Ni2Si–ZnS(001) interface
functional: r²SCAN with HSE06 band edges
remark: this method failed a lab check: a barrier's change between two contacts on one III–V crystal; this method failed a lab check: a barrier's change between two nitrides or other such compounds on Si or Ge
electron injection barrier: 1.30 eV
hole injection barrier: 2.06 eV

IrSi–3C-SiC(110) interface
functional: r²SCAN with HSE06 band edges
remark: this method failed its lab check
electron injection barrier: 1.10 eV
hole injection barrier: 1.12 eV

Rh–BP(110) interface
functional: r²SCAN with HSE06 band edges
remark: this method failed a lab check: a barrier's change between two contacts on one III–V crystal; this method failed a lab check: a barrier's change between two nitrides or other such compounds on Si or Ge
electron injection barrier: 1.48 eV
hole injection barrier: 0.46 eV

Li(110) (Im-3m)/AlN(11-20) (P6_3mc) Schottky contact, coincidence cell 2
functional: r²SCAN+rVV10 with HSE06 band edges
remark: this method failed a lab check: a barrier's change between two metals on one substrate
electron injection barrier: 2.40 eV
hole injection barrier: 3.24 eV

ZrSi2–Si(110) interface, with interfacial Al
functional: r²SCAN with HSE06 band edges
remark: this method failed its lab check
electron injection barrier: 0.41 eV
hole injection barrier: 0.70 eV

Cu(100) (Fm-3m)/SrPo(100) (Fm-3m) Schottky contact
functional: r²SCAN+rVV10 with HSE06 band edges
remark: this method failed a lab check: a barrier's change between two metals on one substrate
electron injection barrier: 0.562 eV
hole injection barrier: 0.930 eV

PdTe on ZnSe(001)
functional: r²SCAN with HSE06 band edges
remark: this method failed its lab check
electron injection barrier: 1.68 eV
hole injection barrier: 0.61 eV

Ta(110) (Im-3m)/AgCu2PS4(110) (Pmn2_1) Schottky contact
functional: r²SCAN+rVV10 with HSE06 band edges
remark: this method failed a lab check: a barrier's change between two metals on one substrate
electron injection barrier: 1.81 eV
hole injection barrier: 0.69 eV